Computed values

Compound	Space group	Method	Spontaneous magnetization [T]	Electron spin polarisation at εF [%]
Mn₁₂Ti	P4̄m2, #115	r2SCAN	0.11	-8